DFT results

## Ge3La2S6 (space group R3m)
rVV10 results
enthalpy of formation: -1.10 eV/atom

## RbKCdO2 (space group I4mm)
GGA-PBEsol results
volume per atom: 22.6 A^3/atom

## SnGa7Ba2 (space group P-4m2)
PBEsol + SOC results
superconducting critical temperature T_c at μ* = 0.10: 0.51 K
superconducting critical temperature T_c at μ* = 0.16: 0.00 K

## NpCsBS4 (space group P2_1/m)
r²SCAN results
volume per atom: 24.5 A^3/atom